Calculated properties

| compound | symmetry | case | theory | remark | result | experiment |
|---|---|---|---|---|---|---|
| Ca4Al6PoO12 | I-43m | - | r²SCAN | - | average Bader volume per Ca atom 14.3 Å3; average Bader volume per Al atom 3.5 Å3; average Bader volume per Po atom 73.0 Å3; average Bader volume per O atom 19.7 Å3 | - |
| AuInSe2 | R-3m | - | r2SCAN+rVV10 | - | E_f -0.4 eV per atom | - |
| GaOCl (gallium oxychloride) | Pmmn | - | DFT-LDA | - | atomic volume 15 Å³/atom | - |
| NiC2N4H2 (nickel hydrogencyanamide) | Pnnm | - | r²SCAN | - | rms vibrational amplitude of nickel along a single axis at T = 0 K 0.044 angstrom; rms vibrational amplitude of carbon along a single axis at T = 0 K 0.061 angstrom; rms vibrational amplitude of nitrogen along a single axis at T = 0 K 0.065 angstrom; rms vibrational amplitude of hydrogen along a single axis at T = 0 K 0.135 angstrom | - |
| BaLaAuTeSe2 | Cmcm | hole carriers | HSE06 + SOC | - | S at carrier concentration 1e+18 cm⁻³ and T = 300 K 462 μV/K; S at carrier concentration 1e+19 cm⁻³ and T = 300 K 270 μV/K; S at carrier concentration 1e+20 cm⁻³ and T = 300 K 112 μV/K; S at carrier concentration 1e+21 cm⁻³ and T = 300 K 27 μV/K | - |
| Mg2BrCl3 | R-3m | - | r2SCAN+rVV10 | - | average electron effective mass 0.37 m0 | - |
| YCdIn | P6_3mc | - | r²SCAN | - | average net Bader charge per Y atom 1.57 e; average net Bader charge per Cd atom -0.72 e; average net Bader charge per In atom -0.85 e | - |
| purple plague (AuAl2) | - | - | DFT-LDA | - | E_f -0.5 eV per atom | formation enthalpy = -0.437 eV/atom (298 K) |
| K2HSBr | P2_1/m | Vac_S× defect, 40-atom host supercell, chemical potentials taken from the elemental phases | r2SCAN+SOC | doubtful: it includes the strain energy of another functional's geometry | energy of formation 2.5 eV | - |
| SrCaCu2Si2 | P4mm | - | GGA-PBEsol | - | atomic volume 20 Å³/atom | - |
| SnSe on GaSe | - | - | r2SCAN+rVV10 | - | Eb 16.68 meV/Å²; interlayer distance 3.416 angstrom; dipole-induced potential step at the interface 0.062 eV | - |
| Tm3Cu4Ge4 | Immm | - | r²SCAN | - | occupation n_4p per Ge atom 3.3; mean energy of the filled germanium 4p states measured from the Fermi level -3.13 eV | - |